{"compound": "ordered InP0.5As0.5", "space_group": "P2_1/m", "method": "sX-LDA", "calculated band gap [eV]": 0.54}
{"compound": "CsSc(SeO4)2", "space_group": "P-3", "method": "HSE", "calculated band gap [eV]": 6.31}
{"compound": "ScHf2Fe9", "space_group": "R-3m", "system": "+4.5% equibiaxial strain in (0001)", "method": "r²SCAN", "calculated band gap [eV]": 0.00}
{"compound": "CsNpAu2Sb2", "space_group": "P-3m1", "method": "HSE", "calculated band gap [eV]": 0.00}
{"compound": "BeTe", "space_group": "P-3m1", "experiment": "BeTe (zinc blende, F-43m): band gap 2.8 eV (300 K, indirect, optical reflection)", "method": "rev-vdW-DF2", "calculated band gap [eV]": 1.91}
{"compound": "KNaAg2C4N4", "space_group": "P2/m", "system": "at 8 gigapascals", "method": "HSE", "calculated band gap [eV]": 3.50}
{"compound": "BaLaCuRuO6", "space_group": "P1", "method": "r²SCAN", "calculated band gap [eV]": 0.77}
{"compound": "FrIn(SO4)2", "space_group": "C2/m", "method": "HSE", "calculated band gap [eV]": 5.95}
{"compound": "Ta2Te2Se", "space_group": "C2/m", "method": "HSE06+D3(BJ)", "calculated band gap [eV]": 0.00}
{"compound": "Sr2SnSe4", "space_group": "P2_1/c", "method": "HSE", "calculated band gap [eV]": 1.95}
{"compound": "RaSr2Se3", "space_group": "P-3m1", "system": "-1% equibiaxial strain in (11-20)", "method": "rev-vdW-DF2", "calculated band gap [eV]": 2.01}
{"compound": "1T-TiS2", "system": "under uniaxial strain of -1% in the [11-20] direction", "experiment": "unstrained TiS2 (1T, P-3m1): band gap 0.17 eV", "method": "DFT-LDA", "calculated band gap [eV]": 0.00}